DFT results

| crystal | space group | case | method | result |
|---|---|---|---|---|
| K₂SrNi(NO₂)₆ | #202 | - | r2SCAN+U | average phonon frequency of the K atoms 84 1/cm; average phonon frequency of the Sr atoms 135 1/cm; average phonon frequency of the Ni atoms 221 1/cm; average phonon frequency of the N atoms 748 1/cm; average phonon frequency of the O atoms 435 1/cm |
| Ra2SrPoO6 | R-3 | - | r2SCAN | energy above the convex hull 0.0 meV atom⁻¹; cohesive energy Ec 4.68 eV per atom; density ρ 8.05 g/cc; E_form (SOC) -2.208 eV per atom |
| CuInV₄S₈ | #119 | - | r2SCAN | energy above the convex hull 0.0 meV atom⁻¹; cohesive energy Ec 4.55 eV per atom; density ρ 4.12 g/cc |
| RbBaPaSe₄ | #107 | - | r2SCAN+rVV10 | centroid of the occupied Pa 5f PDOS (E_VBM = 0) -1.33 eV; 4p orbital population per Se atom (occupied states) 4.7; centroid of the occupied Se 4p PDOS (E_VBM = 0) -1.76 eV |
| Bi2OSe2 | P4/nmm | (100) surface, ending in Bi2OSe2 over Bi2OSe2, from the bulk band edges | r2SCAN+rVV10 | E_vac − E_VBM 5.11 eV |
| Au3Ag4 | Immm | +1.2% uniaxial strain along [010] | EAM (force field) | lowest optical-branch frequency at the BZ center (negative for an imaginary mode) 33.32 1/cm |
| InRuF₆ | #148 | - | r2SCAN | formation energy -2.30 eV per atom |
| Ca₃Al₁₁ | #71 | - | r2SCAN | Ca-3d N(EF) per eV per Ca atom 0.34; Al-3p N(EF) per eV per Al atom 0.25 |